ordered Ge0.5Si0.5O2 in P3121 / DFT-r2SCAN / percent change of axes for 1 percent of volume (a): 0.39 / percent change of axes for 1 percent of volume (c): 0.21
BiCuO8W2 in P-1, electrons in the conduction band / r²SCAN + SOC (remark: The undoped crystal's own electrons and holes change the coefficient by 10 μV/K or more up to 10¹⁹ per cm³ at 900 K, and the second set's often at heavier doping and lower temperature too. Those values hang on the gap, and on giving electrons and holes the same relaxation time. r2SCAN usually makes a gap too narrow. HSE06 gives these bands a gap of 1.81 eV) / Seebeck coefficient at 300 K (doping 1e+18 per cm³): -604 μV/K / Seebeck coefficient at 300 K (doping 1e+19 per cm³): -407 μV/K / Seebeck coefficient at 300 K (doping 1e+20 per cm³): -218 μV/K / Seebeck coefficient at 300 K (doping 1e+21 per cm³): -66 μV/K
Al3CoCu2Hf2Zr in Amm2 / DFT-r2SCAN / bulk modulus: 144 GPa
AgCuGe2Sr in I-4m2 / optPBE-vdW / energy of formation: -0.34 eV per atom
LiNbO6W in R3 / DFT-r2SCAN / hydrostatic piezoelectric coefficient: 10.3 pC/N / least principal strain coefficient in a field along the polar axis: 0.3 pC/N / largest piezoelectric shear coefficient: 202.4 pC/N / largest coupling of a shear thickness vibration: 71.9 %
Cd2HgSSe2 in Cmc21 / r²SCAN + SOC (remark: The undoped crystal's own electrons and holes change the coefficient by 10 μV/K or more up to 10¹⁸ per cm³ at 600 K and up to 10¹⁹ at 900 K, and the second set's often at heavier doping and lower temperature too. Those values, of which some even have their sign reversed, hang on the gap, and on giving electrons and holes the same relaxation time. r2SCAN usually makes a gap too narrow. HSE06 gives these bands a gap of 1.11 eV) / undoped conductivity over relaxation time (a, 600 K): 0.0075 ×10¹⁸ per Ω m s / undoped conductivity over relaxation time (a, 900 K): 0.11 ×10¹⁸ per Ω m s / undoped conductivity over relaxation time (b, 600 K): 0.0079 ×10¹⁸ per Ω m s / undoped conductivity over relaxation time (b, 900 K): 0.11 ×10¹⁸ per Ω m s / undoped conductivity over relaxation time (c, 600 K): 0.0084 ×10¹⁸ per Ω m s / undoped conductivity over relaxation time (c, 900 K): 0.12 ×10¹⁸ per Ω m s
Ni3Sr2 in Cmce / DFT-r2SCAN / colour CIELAB (L*): 78 / colour CIELAB (a*): 1 / colour CIELAB (b*): 3 / colour CIELAB (C*): 3
Au4Ba3Ga4 in Immm / DFT-r2SCAN / bulk modulus: 55 GPa
Ni5Pt in Cmmm / DFT-r2SCAN / plasma frequency: 6.57 eV / rms Fermi velocity: 3.95 ×10⁵ m/s / resistivity times mean free path: 5.77 ×10⁻¹⁶ Ω m² / lowest plasma frequency: 6.52 eV / highest plasma frequency: 6.65 eV / resistivity times mean free path along best axis: 5.46 ×10⁻¹⁶ Ω m²
Nb2PtS2Se4 in C2/m / r²SCAN+rVV10 / layer thickness between outermost nuclei: 4.00 Å / layer spacing in the crystal: 6.15 Å / shortest contact between layers: 3.49 Å
Ag2CdS4Sn in Pm / r²SCAN + SOC (remark: The undoped crystal's own electrons and holes change the coefficient by 10 μV/K or more up to 10²⁰ per cm³ at 300 K, up to 10²⁰ at 600 K and up to 10²⁰ at 900 K, and the second set's often at heavier doping and lower temperature too. Those values, of which some even have their sign reversed, hang on the gap, and on giving electrons and holes the same relaxation time. r2SCAN can close a real gap. HSE06 gives these bands a gap of 0.41 eV) / undoped conductivity over relaxation time (third, 300 K): 0.64 ×10¹⁸ per Ω m s / undoped conductivity over relaxation time (third, 600 K): 1.6 ×10¹⁸ per Ω m s / undoped conductivity over relaxation time (third, 900 K): 2.9 ×10¹⁸ per Ω m s
CrKO2 in P63/mmc, neutral missing O atom (V_O), 32-atom supercell / PBEsol+DMFT (remark: not the ground state) / largest lasting moment of a d shell in the paramagnet: 3.298 μB / largest instantaneous moment of a d shell: 3.446 μB
Br6K2Se in P4/mnc, interstitial H (H_i) / r²SCAN+rVV10 with HSE06 band edges / unpaired electrons (charge +1): 0.00 / unpaired electrons (charge 0): 1 / unpaired electrons (charge -1): 0.00
Al2CuO4 in I41/amd / DFT-r2SCAN / distance to the next valence band of its spin: 0.00 eV
Ag4CdGe2S7 in Cc / DFT-r2SCAN / elastic constant (C44): 13.4 GPa / elastic constant (C55): 19.8 GPa / elastic constant (C66): 13.0 GPa / elastic constant (C15): 4.7 GPa / elastic constant (C25): -2.5 GPa / elastic constant (C35): 5.2 GPa
Hf5NbN6 in P-6m2, neutral H interstitial, 48-atom cell / MS-PBEl / density of states within about 0.4 eV of the Fermi level: 0.234 states/eV per atom
Au7Ba2Pd in P-4m2 / DFT-r2SCAN / colour CIELAB (L*): 73 / colour CIELAB (a*): 2 / colour CIELAB (b*): 6 / colour CIELAB (C*): 7
Ga2Te5 in Cc / r²SCAN and r²SCAN+rVV10 (remark: signs depend on the cell's orientation) / Pockels coefficient (r23): -0.13 pm/V / Pockels coefficient (r21): 0.05 pm/V / Pockels coefficient (r53): 0.04 pm/V / Pockels coefficient (r62): 0.02 pm/V
Fm-3m Tl2PtCl6(110) on Pnma SrIn2O4(001) / r²SCAN+rVV10 / work of separation: 0.72 J/m² / shortest distance across: 2.67 Å / interface dipole: 0.46 eV
2H-NbS2 in P63/mmc, +1% uniaxial strain along [11-20] / HISS / calculated band gap: 0.00 eV [experimental value: unstrained NbS2 (2H, P63/mmc): band gap 0 eV (a metal, no gap)]
CeDy2Rb3S6 in C2/m / r²SCAN+rVV10 (remark: 4f levels left out) / energy above hull: 4 meV/atom / density: 4.56 g/cm³ / net moment without the 4f moments of Dy: 0.00 μB per formula unit
GeIrTi in Pnma / DFT-r2SCAN / states at Fermi level with spin-orbit coupling: 0.77 per eV per atom
BF13Sn5 in P21/c / r²SCAN+rVV10 / nearest neighbours (B–F): 1.39 Å / nearest neighbours (Sn–F): 2.06 Å
Rb3Te2Tl in Ibam / r²SCAN+rVV10 / electron mass (along b): 0.74 m_e / electron mass (along c): 0.80 m_e / electron mass (along a): 2.4 m_e
Pt2Sn2Y in P4/nmm / DFT-r2SCAN / electrons per atom (filled shells, Sn 5p): 2.8 / band centre from the Fermi level (filled shells, Sn 5p): -3.78 eV
Ge2Se5 in C2/m / r²SCAN0 / calculated smallest direct gap: 2.423 eV
O6RhSbSn in P42nm, 300 K / DFT-r2SCAN / lattice thermal conductivity (a): 30 W/(m K) / lattice thermal conductivity (b): 30 W/(m K) / lattice thermal conductivity (c): 43 W/(m K)
CoPt2Zn in Cmmm / r²SCAN + SOC / orbital moments (spins along b, Co): 0.099 μB
AlSr in R-3m / r²SCAN+rVV10 / electrons per atom (filled shells, Al 3p): 2.8 / band centre from the Fermi level (filled shells, Al 3p): -1.94 eV
Mn4ScSi2 in P42/mnm / DFT-r2SCAN / log moment slope with log volume: 1.73 / hydrostatic bulk modulus: 60.7 GPa
C18H12N4 in P-1, pressure: 1.5 GPa / HSE06+D3(BJ) / calculated band gap: 2.02 eV
AsCrSb4Zr10 in I422 / DFT-r2SCAN / states at the Fermi level per eV per atom of its element (Zr 4d): 0.88 / states at the Fermi level per eV per atom of its element (Cr 3d): 0.89 / states at the Fermi level per eV per atom of its element (Sb 5s): 0.012 / states at the Fermi level per eV per atom of its element (Sb 5p): 0.11 / states at the Fermi level per eV per atom of its element (As 4s): 0.019 / states at the Fermi level per eV per atom of its element (As 4p): 0.095